First-principles data

We ran SevenNet-l3i5+D3(BJ) (machine-learned potential) on triclinic SnGeSi2O8 (space group P1) and found that its volume of the unit cell is 196.6 Å³, its number of formula units Z is 1 and its volume per atom is 16.38 Å³.
When CuF3 (space group P6322) is calculated with MACE-MPA-0 (machine-learned potential), the volume of the unit cell (Z = 2) is 91.36 Å³.
When cubic arsenic (As) (space group Im-3m) is calculated with r²SCAN+D3(BJ), the volume of the unit cell (2 atoms) is 36.54 Å³ and the volume per atom is 18.27 Å³.
When monoclinic Pd2Y6C (space group P2_1/c) is calculated with r2SCAN, the volume of the unit cell is 449.3 Å³, the number of atoms in the cell is 18 and the volume per atom is 24.96 Å³.
When monoclinic Ga3Cu2La2 (space group C2/m) is calculated with r2SCAN, the volume of the unit cell is 284.5 Å³ and the number of atoms in the cell is 14.
When orthorhombic chromium trioxide (CrO3) (space group Amm2) is calculated with r²SCAN+rVV10, the volume of the unit cell (8 atoms) is 115.4 Å³.
We ran r²SCAN+rVV10 on orthorhombic Nb6I13F (space group Cmc2_1) and found that its volume of the unit cell (80 atoms) is 2757 Å³ and its volume per atom is 34.46 Å³.
We ran EAM (force field) on orthorhombic CuMg2 (space group Fddd) (remark: doubtful: it relaxed to a cell whose proportions differ from the given one's by over 8%) and found that its volume of the unit cell is 939.7 Å³, its number of atoms in the cell is 48 and its volume per atom is 19.58 Å³.
We ran r2SCAN on tetragonal LuCaS2 (space group P4/mmm) and found that its volume of the unit cell is 82.92 Å³ and its number of atoms in the cell is 4.
When orthorhombic Al3Co4Mn (space group Pmmm) is calculated with r2SCAN, the volume of the unit cell (8 atoms) is 92.00 Å³ and the volume per atom is 11.50 Å³.
We ran PBE on orthorhombic SnTiBa2O6 (space group Pmm2) and found that its volume of the unit cell is 140.0 Å³ and its number of formula units Z is 1.
When rhombohedral WTiAg2O6 (space group R3) is calculated with PBEsol, the volume of the unit cell (hexagonal axes) is 342.8 Å³ and the number of atoms in the cell is 30.
When Ta5Ru (space group Cmmm) is calculated with PBEsol, the volume of the unit cell is 201.4 Å³, the number of atoms in the cell is 12 and the volume per atom is 16.78 Å³.
When tetragonal Al2ZnRh3 (space group P4/mmm) is calculated with r2SCAN, the volume of the unit cell is 79.20 Å³, the number of formula units Z is 1 and the volume per atom is 13.20 Å³.
When rhombohedral cadmium sulfide (CdS) (space group R3m) is calculated with r2SCAN, the volume of the unit cell (hexagonal axes, Z = 9) is 457.1 Å³.
We ran optB88-vdW on Mg2OsH6 (space group Fm-3m) and found that its volume of the unit cell (Z = 4) is 297.5 Å³.
We ran r2SCAN on orthorhombic VPbKO4 (space group Pnma) and found that its volume of the unit cell is 450.8 Å³, its number of atoms in the cell is 28 and its volume per atom is 16.10 Å³.
When RbMgInBr6 (space group P312) is calculated with B3PW91, the volume of the unit cell is 334.1 Å³, the number of formula units Z is 1 and the volume per atom is 37.12 Å³.
When tetragonal CuAuPt2 (space group P4/mmm) is calculated with r2SCAN, the volume of the unit cell is 59.59 Å³ and the number of formula units Z is 1.
When cubic boron antimonide (BSb) (space group F-43m) is calculated with PBE, the volume of the unit cell is 146.6 Å³, the number of formula units Z is 4 and the volume per atom is 18.32 Å³.
When cubic magnesium polonide (MgPo) (space group F-43m) is calculated with r²SCAN+SOC, the volume of the unit cell (Z = 4) is 296.4 Å³ and the volume per atom is 37.05 Å³.
When tetragonal TlCa5Ge2 (space group I4/mcm) is calculated with PBE, the volume of the unit cell (32 atoms) is 945.9 Å³ and the volume per atom is 29.56 Å³.
We ran PBE+D3(BJ) on trigonal ReWS3Se (space group P3m1) and found that its volume of the unit cell is 108.1 Å³ and its number of formula units Z is 1.
We ran PBE on cubic trimolybdenum silicide (Mo3Si) (space group Fm-3m) and found that its volume of the unit cell (16 atoms) is 238.4 Å³.